First-principles data

compound & symmetry & theory & remark & result \\
\hline
GeO2 & Pa-3 & SevenNet-l3i5 (machine-learned potential) & - & unit cell volume 108.3 Å³; number of atoms in the cell 12; volume per atom 9.024 Å³ \\
La$_{2}$ZnSi & Imm2 & r²SCAN & - & cell volume V (Z = 2) 199.1 Å³; volume per atom 24.89 Å³ \\
Zr$_{2}$Pt$_{2}$S$_{6}$TeSe & P1 & rVV10 & - & volume of the conventional unit cell 268.6 Å³; number of atoms in the cell 12 \\
ScFe$_{2}$Co$_{4}$Pt$_{9}$ & P4/mmm & r²SCAN & - & unit cell volume 226.4 Å³; number of atoms in the cell 16 \\
Cr$_{9}$CoIr$_{2}$ & Immm & rMS-RPBEl & - & volume of the unit cell (24 atoms) 283.6 Å³; volume per atom 11.82 Å³ \\
CaTi$_{2}$N$_{3}$ & Immm & r²SCAN & - & unit-cell volume (12 atoms) 142.2 Å³ \\
C12H16NiO2Se8 & P-1 & rVV10 & - & unit-cell volume (Z = 1) 520.1 Å³; volume per atom 13.34 Å³ \\
La$_{2}$ScAlO$_{6}$ & P4/mmm & GGA-PBEsol & - & cell volume V (Z = 1) 119.2 Å³ \\
Sn$_{6}$SiO$_{8}$ & P6$_{3}$mc & r²SCAN & - & cell volume V 549.9 Å³; number of formula units Z 2; volume per atom 18.33 Å³ \\
MgCdZn2Te4 & I-42m & r²SCAN & - & cell volume 503.2 Å³; number of atoms in the cell 16 \\
BiAsSe$_{3}$ & R3m & r2SCAN+D3(BJ) & - & unit cell volume (hexagonal axes, 15 atoms) 387.5 Å³ \\
Ga2Cr3O12 & R-3 & r²SCAN & - & unit cell volume (hexagonal axes, 102 atoms) 1468 Å³ \\
HgSn$_{2}$Ge$_{4}$SiAs$_{2}$ & I$\bar{4}$m2 & r²SCAN & - & cell volume (Z = 2) 518.6 Å³ \\
RbAcSe2 & P63/mmc & SevenNet-0 (machine-learned potential) & - & cell volume 299.4 Å³; number of atoms in the cell 8 \\
CaLa$_{3}$Al$_{2}$ & Pmc2$_{1}$ & r²SCAN & - & cell volume 367.0 Å³; number of atoms in the cell 12 \\
FeTi$_{2}$P$_{2}$Cl$_{2}$ & Cm & GGA-PBEsol & doubtful & volume of the unit cell (Z = 2) 238.0 Å³; volume per atom 17.00 Å³ \\